Q: What does PBEsol give for Au2CuSbSe4 (No. 82) (remark: doubtful: the cell and its end members may not have kept one structure)?
A: The mixing enthalpy with respect to I-42m Cu3SbSe4 and I-42m Au3SbSe4 is 1.905 meV per atom.

Task: estimate the r2SCAN+rVV10 result for amorphous 22.7In2O3–33.1MgO–23.3SnO2–20.9WO3 (mol%) (remark: a learned potential made the glass).
Answer: ⟨Z*⟩ of In 3.34 e, ⟨Z*⟩ of Mg 2.21 e, ⟨Z*⟩ of O -2.05 e, ⟨Z*⟩ of Sn 4.04 e and ⟨Z*⟩ of W 5.48 e

Task: estimate the r²SCAN result for Ir2MgSrSi (No. 129).
Answer: bulk elastic modulus 120 GPa

Task: estimate the HSE06 result for InAg2SbSe4 (No. 39).
Answer: ΔH_f -0.3 eV/atom

Q: What does r²SCAN give for the (100) surface of Pt2Sc2O7 (C2/c)?
A: The VBM depth below vacuum is 5.5 eV.

Q: What does r²SCAN give for RhNi6Co5 (No. 65)?
A: The Bader partial charge averaged over Co sites is 0.18 e, the Bader partial charge averaged over Ni sites is -0.09 e and the Bader partial charge averaged over Rh sites is -0.40 e.

Q: What does r2SCAN+rVV10 give for Sn(BF4)I (C2/m)?
A: The distance to the convex hull is 31 meV per atom, the E_coh is 4.48 eV/atom, the ρ is 3.97 g/cm^3 and the SOC-corrected formation energy is -2.363 eV/atom.

Q: What does r²SCAN give for Ca5Zn2Al (I4/mcm)?
A: The net magnetic moment μ is 0.0 Bohr magnetons per atom.

Task: estimate the r2SCAN+rVV10 result for Bi6WO12 (R-3).
Answer: α_V/3 at room temperature 8.5 ×10⁻⁶ K⁻¹, mean CLTE, 300 K to 1000 K 8.8 ×10⁻⁶ K⁻¹, α_L (full QHA, 300 K) 9.3 ×10⁻⁶ K⁻¹, Grüneisen parameter γ at room temperature 0.89, thermal pressure coefficient at room temperature 2.0 MPa/K and zero-point volume expansion 0.25 % of volume

Task: estimate the r²SCAN result for Hf2MoHg (P4/mmm).
Answer: bulk elastic modulus 138 GPa

Q: What does r2SCAN with the coupling to phonons give for MoGeAs (No. 12) (spin-orbit: if heavy)?
A: The Sommerfeld coefficient γ (r2SCAN, SOC-corrected where applicable) is 1.83 mJ/(mol K²).

Q: What does r2SCAN+rVV10 give for CuHg2InSe4 (Cm)?
A: The theoretical band-gap energy (incl. SOC) is 0.00 eV.

Q: What does r²SCAN give for Bi3Li4SbSe8 (No. 166)?
A: The cell volume per atom is 24 Å^3/atom.

Q: What does LDA give for NaOsOBr4 (C2/m) (remark: doubtful: it includes the strain energy of another functional's geometry)?
A: The ΔH_f is -1.1 eV/atom.

Q: What does PBEsol against the same mixture relaxed again give for zinc-blende copper monoiodide (compare: mixture)?
A: The formation energy with respect to competing phases (PBEsol) is 28 meV per atom.

Task: estimate the r2SCAN+rVV10 with HSE06 band edges result for a Mg atom occupying a Cu lattice site in Al2CuAgTe4 (No. 82) (in the growth that favours it most).
Answer: energy of formation for net charge +1 with the electron chemical potential at the VBM -0.37 eV and energy of formation for net charge -1 with the electron chemical potential at the VBM 3.43 eV